{"compound": "Mn2Co3PtNi2", "space_group": "Pmm2", "method": "MACE-MPA-0 (machine-learned potential)", "ΔEf [eV/atom]": -0.09}
{"compound": "K2HgGeTe4", "space_group": "I-42m", "method": "hybrid DFT (HSE06)", "ΔEf [eV/atom]": -0.62}
{"compound": "C12H8N6", "space_group": "P21/c", "method": "r2SCAN+rVV10", "ΔEf [eV/atom]": 0.16}
{"compound": "ZrTi3Se8", "space_group": "R-3m", "method": "r2SCAN+rVV10", "ΔEf [eV/atom]": -1.34}
{"compound": "Ni3As2O8", "space_group": "P-1", "method": "DFT (PBEsol)", "ΔEf [eV/atom]": -0.94, "experimental value": "Ni3As2O8 (phase not stated): formation enthalpy = -1849.3 kJ/mol (298.15 K)"}
{"compound": "Sr2(Cl2)(SeO4)2", "space_group": "C2/m", "method": "DFT (r2SCAN)", "ΔEf [eV/atom]": -1.52}
{"compound": "ordered In0.75Ga0.25P", "space_group": "P-43m", "method": "DFT (r2SCAN)", "ΔEf [eV/atom]": -0.40}
{"compound": "ZrWSn2Se6S2", "space_group": "C2/m", "method": "hybrid DFT (HSE06)", "ΔEf [eV/atom]": -0.59}
{"compound": "Ta3Rh", "space_group": "P4/mmm", "method": "DFT (r2SCAN)", "ΔEf [eV/atom]": -0.29}
{"compound": "ZrTaNb2N4", "space_group": "P3m1", "method": "OFR2", "ΔEf [eV/atom]": -1.49}
{"compound": "Y3Sc2Al3O12 garnet", "method": "r2SCAN+rVV10", "ΔEf [eV/atom]": -3.76}
{"compound": "Ba2Ir2Al3", "space_group": "C2/m", "method": "DFT (r2SCAN)", "ΔEf [eV/atom]": -0.62}